Task: estimate the rev-vdW-DF2 result for I₄PbSn [Pmm2].
Answer: atomic volume 42.5 Å^3/atom

Task: estimate the PBE result for anyuiite (AuPb₂).
Answer: volumetric mass density 12.54 g/cc, decomposition energy (negative if stable) -16 meV/atom, energy of cohesion 3.07 eV per atom and Fermi-level density of states 0.36 per eV per atom

Q: What does PBEsol give for tetragonal HfO₂ (-1.5% (001) biaxial strain)?
A: The static k value is 40.6.
When HfO2 (phase not stated) is measured, the static permittivity is 25 (gate dielectric).

Q: What does r2SCAN+rVV10 give for HfSiTe₄ [Cmc2₁]?
A: The total magnetic moment per atom is 0.00 Bohr magnetons per atom.